Simulation summary

With vdW-DF-cx, we obtain for trigonal ScVF6 [P-31m] (remark: another spin order may be lower) a magnetic moment of 2.0 μB per formula unit.
Calculations on orthorhombic FeAuGa2 [Pmma] with DFT (r2SCAN) (remark: another spin order may be lower) yield a magnetic moment of 2.45 μB per formula unit.